When Ce2Te7O17Br2 in P2/c is calculated with r²SCAN, the mean Bader charge on cerium atoms is 2.51 e, the mean Bader charge on tellurium atoms is 2.41 e, the mean Bader charge on bromine atoms is -0.67 e and the mean Bader charge on oxygen atoms is -1.21 e.

We ran r²SCAN on Sc2Co2AgZn5 in P4/mbm and found that its mean Bader charge on scandium atoms is 1.50 e, its mean Bader charge on cobalt atoms is -0.73 e, its mean Bader charge on silver atoms is -0.41 e and its mean Bader charge on zinc atoms is -0.23 e.

We ran r2SCAN+U on Rb4Ag3NpBr12 in Im-3m and found that its mean Bader charge on rubidium atoms is 0.90 e, its mean Bader charge on silver atoms is 0.60 e, its mean Bader charge on neptunium atoms is 2.09 e and its mean Bader charge on bromine atoms is -0.62 e.

We ran r²SCAN on CoNiGa3 in Imma and found that its mean Bader charge on cobalt atoms is -0.39 e, its mean Bader charge on nickel atoms is -0.48 e and its mean Bader charge on gallium atoms is 0.29 e.